Calculated properties

C1 Ga1 Ti3 in P4/mbm
functional: r2SCAN
principal EFG component V_zz at the Ga site: 3.96 ×10²¹ V/m²
asymmetry parameter of the electric field gradient at Ga: 0.65
Ga quadrupolar coupling constant C_Q (absolute value): 16.4 MHz
highest Ga NQR frequency: 8.76 MHz
principal EFG component V_zz at the C site: 0.20 ×10²¹ V/m²
asymmetry parameter of the electric field gradient at C: 0.00

Co4 Ga1 Y1 in P6/mmm
functional: r2SCAN
principal EFG component V_zz at the Ga site: 6.84 ×10²¹ V/m²
asymmetry parameter of the electric field gradient at Ga: 0.42
Ga quadrupolar coupling constant C_Q (absolute value): 28.3 MHz
highest Ga NQR frequency: 14.5 MHz

F8 K1 Mo1 Sn2 in P-1
functional: r2SCAN+U
principal EFG component V_zz at the Mo site: -4.94 ×10²¹ V/m²
asymmetry parameter of the electric field gradient at Mo: 0.21
Mo quadrupolar coupling constant C_Q (absolute value): 2.63 MHz
highest Mo NQR frequency: 0.782 MHz

copper aluminate in I4_1/amd
functional: r2SCAN+U
principal EFG component V_zz at the Cu site: -25.6 ×10²¹ V/m²
asymmetry parameter of the electric field gradient at Cu: 0.00
Cu quadrupolar coupling constant C_Q (absolute value): 136 MHz
highest Cu NQR frequency: 68.2 MHz
principal EFG component V_zz at the Al site: 0.91 ×10²¹ V/m²
asymmetry parameter of the electric field gradient at Al: 0.98

Br6 Pd1 Zn1 in C2/m
functional: r2SCAN+rVV10
principal EFG component V_zz at the Zn site: 1.12 ×10²¹ V/m²
asymmetry parameter of the electric field gradient at Zn: 0.29
Zn quadrupolar coupling constant C_Q (absolute value): 3.30 MHz
highest Zn NQR frequency: 0.975 MHz

Mn2 Np1 Si2 in I4/mmm
functional: r2SCAN
principal EFG component V_zz at the Mn site: -1.64 ×10²¹ V/m²
asymmetry parameter of the electric field gradient at Mn: 0.50
Mn quadrupolar coupling constant C_Q (absolute value): 13.1 MHz
highest Mn NQR frequency: 3.75 MHz
principal EFG component V_zz at the Si site: 1.78 ×10²¹ V/m²
asymmetry parameter of the electric field gradient at Si: 0.18

Co2 In1 Ta2 in P4/mbm
functional: r2SCAN
principal EFG component V_zz at the Ta site: 30.3 ×10²¹ V/m²
asymmetry parameter of the electric field gradient at Ta: 0.30
Ta quadrupolar coupling constant C_Q (absolute value): 2324 MHz
highest Ta NQR frequency: 493 MHz
principal EFG component V_zz at the Co site: 5.29 ×10²¹ V/m²
asymmetry parameter of the electric field gradient at Co: 0.61

Ru1 Si2 Y1 in Pnma
functional: r2SCAN
principal EFG component V_zz at the Y site: -2.02 ×10²¹ V/m²
asymmetry parameter of the electric field gradient at Y: 0.39
principal EFG component V_zz at the Ru site: 3.26 ×10²¹ V/m²
asymmetry parameter of the electric field gradient at Ru: 0.86
Ru quadrupolar coupling constant C_Q (absolute value): 36.3 MHz
highest Ru NQR frequency: 9.83 MHz

Au1 La1 Pd1 Y1 in Amm2
functional: r2SCAN
principal EFG component V_zz at the Pd site: -11.1 ×10²¹ V/m²
asymmetry parameter of the electric field gradient at Pd: 0.84
Pd quadrupolar coupling constant C_Q (absolute value): 177 MHz
highest Pd NQR frequency: 48.2 MHz

Al2 La1 Pd3 in Cmcm
functional: r2SCAN
principal EFG component V_zz at the La site: 5.49 ×10²¹ V/m²
asymmetry parameter of the electric field gradient at La: 0.76
La quadrupolar coupling constant C_Q (absolute value): 27.4 MHz
highest La NQR frequency: 5.50 MHz
principal EFG component V_zz at the Al site: 0.89 ×10²¹ V/m²
asymmetry parameter of the electric field gradient at Al: 0.92

As1 Cu1 Pd1 in I4mm
functional: r2SCAN
principal EFG component V_zz at the Cu site: -1.14 ×10²¹ V/m²
asymmetry parameter of the electric field gradient at Cu: 0.00
Cu quadrupolar coupling constant C_Q (absolute value): 6.05 MHz
highest Cu NQR frequency: 3.02 MHz
principal EFG component V_zz at the As site: -6.17 ×10²¹ V/m²
asymmetry parameter of the electric field gradient at As: 0.00

Ag2 La2 Sn3 in Cmcm
functional: r2SCAN
principal EFG component V_zz at the Ag site: -2.99 ×10²¹ V/m²
asymmetry parameter of the electric field gradient at Ag: 0.56

In1 Mg2 N1 in Cmcm
functional: r2SCAN
principal EFG component V_zz at the In site: 7.33 ×10²¹ V/m²
asymmetry parameter of the electric field gradient at In: 0.96
In quadrupolar coupling constant C_Q (absolute value): 137 MHz
highest In NQR frequency: 21.0 MHz
principal EFG component V_zz at the N site: -1.96 ×10²¹ V/m²
asymmetry parameter of the electric field gradient at N: 0.26

Fe1 O24 P6 Ti3 V2 in R3
functional: r2SCAN+U
principal EFG component V_zz at the Fe site: -18.3 ×10²¹ V/m²
asymmetry parameter of the electric field gradient at Fe: 0.00

Sr3Co2O4Cl2 in I4/mmm
functional: r2SCAN+U
principal EFG component V_zz at the Co site: 1.16 ×10²¹ V/m²
asymmetry parameter of the electric field gradient at Co: 0.00
Co quadrupolar coupling constant C_Q (absolute value): 11.8 MHz
highest Co NQR frequency: 2.53 MHz
principal EFG component V_zz at the O site: 6.24 ×10²¹ V/m²
asymmetry parameter of the electric field gradient at O: 0.63

Al1 S4 Th1 Tl1 in P2_1/m
functional: r2SCAN+rVV10
principal EFG component V_zz at the Th site: 32.6 ×10²¹ V/m²
asymmetry parameter of the electric field gradient at Th: 0.65
Th quadrupolar coupling constant C_Q (absolute value): 2454 MHz
highest Th NQR frequency: 688 MHz

Ca1 Mg2 N1 Sb1 in P4/mmm
functional: r2SCAN
principal EFG component V_zz at the Ca site: -6.87 ×10²¹ V/m²
asymmetry parameter of the electric field gradient at Ca: 0.00
Ca quadrupolar coupling constant C_Q (absolute value): 6.77 MHz
highest Ca NQR frequency: 1.45 MHz
principal EFG component V_zz at the Mg site: -4.08 ×10²¹ V/m²
asymmetry parameter of the electric field gradient at Mg: 0.10

C4 Sc2 Zr3 in C2/m
functional: r2SCAN
principal EFG component V_zz at the Sc site: -4.24 ×10²¹ V/m²
asymmetry parameter of the electric field gradient at Sc: 0.12
Sc quadrupolar coupling constant C_Q (absolute value): 22.5 MHz
highest Sc NQR frequency: 4.82 MHz

Ca1 Ge1 La2 N1 in P4/mmm
functional: r2SCAN
principal EFG component V_zz at the N site: 2.15 ×10²¹ V/m²
asymmetry parameter of the electric field gradient at N: 0.00
N quadrupolar coupling constant C_Q (absolute value): 1.06 MHz
highest N NQR frequency: 0.798 MHz

Li2CuPuCl8 in P-1
functional: r2SCAN+U+rVV10
principal EFG component V_zz at the Li site: 0.079 ×10²¹ V/m²
asymmetry parameter of the electric field gradient at Li: 0.69
Li quadrupolar coupling constant C_Q (absolute value): 0.077 MHz
highest Li NQR frequency: 0.041 MHz
principal EFG component V_zz at the Cu site: -15.1 ×10²¹ V/m²
asymmetry parameter of the electric field gradient at Cu: 0.05

Ba2 Ge1 Rh3 in R-3m
functional: r2SCAN
principal EFG component V_zz at the Ge site: -5.79 ×10²¹ V/m²
asymmetry parameter of the electric field gradient at Ge: 0.00
Ge quadrupolar coupling constant C_Q (absolute value): 27.5 MHz
highest Ge NQR frequency: 4.58 MHz

Ag1 Se4 Sr1 Te2 in I-42m
functional: r2SCAN+rVV10
principal EFG component V_zz at the Ag site: 2.12 ×10²¹ V/m²
asymmetry parameter of the electric field gradient at Ag: 0.00
principal EFG component V_zz at the Sr site: -1.60 ×10²¹ V/m²
asymmetry parameter of the electric field gradient at Sr: 0.00
Sr quadrupolar coupling constant C_Q (absolute value): 11.8 MHz
highest Sr NQR frequency: 1.96 MHz

Al1 Mo1 V6 in Pm-3
functional: r2SCAN
principal EFG component V_zz at the V site: -3.32 ×10²¹ V/m²
asymmetry parameter of the electric field gradient at V: 0.89
V quadrupolar coupling constant C_Q (absolute value): 4.18 MHz
highest V NQR frequency: 0.818 MHz
principal EFG component V_zz at the Mo site: 0.00 ×10²¹ V/m²
principal EFG component V_zz at the Al site: 0.00 ×10²¹ V/m²

CsNa2BO3 in Pmmn
functional: r2SCAN
principal EFG component V_zz at the Cs site: -14.6 ×10²¹ V/m²
asymmetry parameter of the electric field gradient at Cs: 0.05
Cs quadrupolar coupling constant C_Q (absolute value): 1.21 MHz
highest Cs NQR frequency: 0.259 MHz
principal EFG component V_zz at the Na site: 0.72 ×10²¹ V/m²
asymmetry parameter of the electric field gradient at Na: 0.76